DFT results

formula & method & remark & result \\
\hline
Pb(001)–TiSi(110) interface & r²SCAN+rVV10 & - & interface separation energy 1.20 J m⁻²; adhesion work (no more than twice the surface energy of the metal) 0.93 J m⁻²; angle of contact 0 degrees; vertical distance across the interface 2.05 Å \\
ferroelectric orthorhombic ZrO$_{2}$(110) grown on BeSiN$_{2}$(010) & r²SCAN+rVV10 & - & work of separation per unit area 2.28 J m⁻²; shortest interatomic distance across the interface 1.63 Å; interfacial dipole energy -2.18 eV \\
bilayer of BiSbTe$_{3}$ & r²SCAN+rVV10 & this method failed a lab check: work of separation & separation energy per unit area 0.31 J m⁻² \\
TaN(10$\bar{1}$0) [P$\bar{6}$m2] grown on RuS$_{2}$(100) & r²SCAN+rVV10 & this method failed a lab check: work of separation & work of separation per unit area 0.646 J m⁻² \\
Ag$_{3}$PS$_{4}$(110) grown on AlGaN$_{2}$(010) [wurtzite (10-10)] & r²SCAN+rVV10 & - & work of separation per unit area 1.03 J m⁻²; shortest interatomic distance across the interface 2.15 Å; interfacial dipole energy 0.17 eV \\
Ca$_{4}$As$_{2}$O(001) grown on CaF$_{2}$(111) & r²SCAN+rVV10 & - & work of separation per unit area 0.579 J m⁻²; shortest interatomic distance across the interface 2.26 Å; interfacial dipole energy 0.523 eV \\
Bi(0001)–Ta$_{3}$N$_{5}$(110) interface & r²SCAN+rVV10 & this method failed its lab check & interface separation energy 0.48 J m⁻²; adhesion work (no more than twice the surface energy of the metal) 0.48 J m⁻² \\
CaTi$_{2}$O$_{4}$(001) grown on NdPt$_{2}$(111) & r²SCAN+rVV10 & - & work of separation per unit area 2.56 J m⁻²; shortest interatomic distance across the interface 2.31 Å; contact potential difference (CPD) -0.85 eV \\